PBE gives ilmenite-type magnesium metasilicate (external pressure of 9 GPa) (remark: doubtful) a hole mass (harmonic mean over directions) of 2.415 m_e. PBEsol gives CNbW in P4/nmm a resistivity at 300 K of 24.6 μΩ cm.